First-principles data

Ti3MoMn in Cmcm by r2SCAN → orbital-resolved DOS at EF for Ti 3d (eV⁻¹ per Ti atom) 1.07, orbital-resolved DOS at EF for Mo 4d (eV⁻¹ per Mo atom) 0.46, orbital-resolved DOS at EF for Mn 3d (eV⁻¹ per Mn atom) 0.94
NbWIrCu in Pmm2 by PET-OMat-S (machine-learned potential) → G_VRH 87.25 GPa, VRH Young's modulus 232.8 GPa, VRH Poisson's ratio 0.334, longitudinal sound speed in the polycrystalline material 4.904 km s⁻¹, transverse sound velocity vt of the polycrystalline aggregate 2.447 km s⁻¹, Debye temperature from elastic wave velocities 330.2 K
RbNbO3 in P4mm by a thermal average over PBEsol's bands (fitted to HSE06's) → valence-band conductivity effective mass based on HSE06 bands 1.534 mₑ
Pb4PBiO in I4mm, on the lattice of Ba4PBiO by r2SCAN → wavenumber of the lowest-lying optical phonon at the Brillouin zone centre (negative if imaginary) -129.4 cm^-1
Mg2PtAl3 in P63/mmc by r2SCAN → interband contribution to ε2 at 3 eV 15, interband contribution to ε2 at 5 eV 5.8
Ni3PtAl8 in Pm-3m by PBEsol → K0 125 GPa
CuScSe2 in C2/m by r2SCAN → average vibrational frequency of the copper atoms 119 cm^-1, average vibrational frequency of the scandium atoms 189 cm^-1, average vibrational frequency of the selenium atoms 151 cm^-1
Pd2Si(11-21)/MgF2(101) by r²SCAN+rVV10 → shortest distance across the interface 1.94 Å, interfacial dipole 0.91 eV
Co2Pt7 in P-31m, on the lattice of Rh2Pt7 by r2SCAN → calculated VBM–CBM gap 0.00 eV
Ac2BiO2 in I4/mmm by r2SCAN → atomic volume 26.1 Å^3/atom
Ba3Ta2S8 in R-3m by r²SCAN+rVV10 (remark: has imaginary modes; without LO-TO splitting) → maximum zone-center phonon frequency (no LO-TO splitting) 480 cm^-1
RuAs4 in C2/m by HSE06 → calculated minimum direct band gap 0.35 eV
chalcopyrite CdSnP2 in I-42d by B1WC → calculated maximum gap around the Fermi energy 1.088 eV, calculated HOMO-LUMO gap 1.088 eV; vs expt.: band gap = 1.23 eV (77 K, direct, A transition, photoluminescence)
Y2RuO6 in P212121 by r2SCAN → calculated VBM–CBM gap 0.60 eV
Ti3O3N2 in Cm, missing N atom (V_{N}), site 2a at 0.82 0 0.06 by HSE06 → (3+/2+) charge transition level above the VBM 2.86 eV, (3+/2+) charge transition level below the CBM 0.12 eV
Nb3SeI3Br3Cl in P3m1 by r²SCAN+rVV10 → effective mass of electrons 2.30 mₑ
MgPd5Zn2 in I4/mmm by r2SCAN → G 54.3 GPa, Young's modulus 145 GPa, Poisson's ratio 0.34, density 9.78 g/cm3, B 149 GPa, universal anisotropy index A^U 1.7
Co2MnSi(110)/CoPt(001) by r²SCAN+rVV10 → separation work 4.43 J/m^2, shortest distance across the interface 2.32 Å, contact potential difference Φ(film) − Φ(substrate) 0.322 eV
La2O2Te in I4/mmm by r²SCANh → calculated VBM–CBM gap 2.96 eV
W2FeIr9 in P4/mmm by r2SCAN → atomic volume 14.3 Å^3/atom
Co2Zn2Ga in P4/mbm, (100) surface, 8.8 Å film by HISS (remark: doubtful: it includes the strain energy of another functional's geometry) → γ_surf -0.21 J/m^2
amorphous Sb33S67 by r²SCAN+rVV10 (remark: a learned potential made the glass) → average Z*(S) -1.63 e, average Z*(Sb) 3.31 e
K2YBiTe4 in P2/m by r²SCAN+rVV10 → formation energy -1.19 eV per atom
Ag2Ga2GeO6 in C2/m, n-type conduction by HSE06 with spin–orbit coupling → peak thermoelectric power factor per relaxation time at 300 K 2.7 ×10¹⁰ W/(m K² s), peak thermoelectric power factor per relaxation time at 600 K 7.5 ×10¹⁰ W/(m K² s), peak thermoelectric power factor per relaxation time at 900 K 14 ×10¹⁰ W/(m K² s)
LaGe5 in Immm by r2SCAN → free-carrier plasma frequency 6.2 eV, square root of the mean-square Fermi velocity 0.85 ×10⁶ m/s, Allen–Dynes logarithmically averaged phonon energy 9.7 meV, coupling-weighted RMS phonon energy 12 meV, EPC constant λ × second moment of the phonon energy ⟨ω²⟩ 170 meV², energy below which phonons contribute 50% of the EPC constant λ 9.7 meV
P4N4Cl8 in P42/n by r²SCAN+rVV10 shifted to the HSE06 gap → ordinary refractive index at 589 nm 1.78, index of refraction for c-polarized light (589 nm) 1.83; vs expt.: refractive index = 1.678 (at 589 nm, in the basal plane, 298 K), refractive index = 1.675 (at 589 nm, along c, 298 K)
film of LiO(11-20) on Te(10-10) by r²SCAN+rVV10 with HSE06 band edges → valence band offset ΔEv (positive if lower in the substrate) -1.77 eV, conduction band offset ΔEc (positive if lower in the substrate) 2.18 eV
Mn13Ge2 in C2/m, double counting: fixed, bands: r2scan, kelvin: 600, wavelength: 5000 by r²SCAN+DMFT at 600 K with a fixed double counting → paramagnetic gap from the DMFT optics calculation 0.0 eV, reflectance at a wavelength of 5000 nm from dynamical mean-field theory 81 %, α(5000 nm) from DMFT 24.5 per μm, DMFT optical conductivity integrated up to 0.5 eV, normalized to the band-structure value 60 %, solar absorptance αs of a planar surface (DMFT) 40.1 %, visible light transmittance of a 10 nm metal film (DMFT) 22 %
MnAl2 in I4/mmm by PBEsol+DMFT at 600 K with a fixed double counting, paramagnetic → energy gap from paramagnetic DMFT 0.0 eV, DFT+DMFT mass enhancement factor 2.84, linear specific-heat coefficient γ (DMFT, per f.u.) 37.8 mJ/(mol K²), equal-time local moment from DMFT 2.358 μB, long-lived local magnetic moment (DMFT) 1.48 μB
CsCeGeS4 in P21/m by r²SCAN+rVV10 → NN Ge–S separation 2.19 Å, NN Ce–S separation 2.87 Å, NN Cs–S separation 3.45 Å
Sb6As2Te3 in R-3m by r²SCAN+D4 → density 6.47 g/cm3, Fermi-level density of states 0.061 per eV per atom
AgZn2AlO4 in I-42m by r2SCAN → mh* (ab plane) 2.0 mₑ, c-axis hole mass mh,c 7.4 mₑ